Computed values

According to rVV10, ZrV₂S₄Se₂ (P3̄m1, No. 164) has a lowest zone-centre optic mode frequency (negative when imaginary) of 27.66 cm-1.
According to BLYP+D3, F (R3̄m, No. 166) (under 1.5 GPa) has a lowest zone-centre optic mode frequency (negative when imaginary) of 85.37 cm-1.
According to GGA-PBEsol, Au₃Sn₆BiSb₂ (C2/m, No. 12) (-1.5% axial strain in the [001] direction) has a lowest zone-centre optic mode frequency (negative when imaginary) of 32.98 cm-1.
According to SevenNet-0 (machine-learned potential), BaCeAuTe3 (Cmcm) has a lowest zone-centre optic mode frequency (negative when imaginary) of 17.38 cm-1.